First-principles data

r2SCAN meta-GGA gives protoenstatite (MgSiO₃) a total magnetic moment of 0.00 μB per formula unit. r2SCAN meta-GGA predicts that CoMo₂As₃ (P2₁/m, monoclinic) has a net magnetic moment of 0.00 μB per formula unit. r2SCAN meta-GGA predicts that Fe5Sn (Cmmm) has a total spin moment of 13.36 μB/formula unit. r2SCAN meta-GGA gives V₂CoBa₃O₉ (P3̄m1, trigonal) (remark: another spin order may be lower) a magnetic moment of 3.0 μB per formula unit. DFT (PBE) gives CdCrSTe (P3m1, trigonal) (remark: another spin order may be lower) a net magnetic moment of 3.43 μB per formula unit. r2SCAN meta-GGA predicts that Ni₇Co (P6̄m2, hexagonal) has a net magnetisation of 7.06 μB per formula unit. r2SCAN meta-GGA gives AgBaNaH₄ (P3m1, trigonal) a total magnetic moment of 0.00 μB/formula unit. r2SCAN+rVV10 gives AlBa₂LiSi₂ (Ibam, orthorhombic) a total magnetic moment per formula unit of 0.00 μB.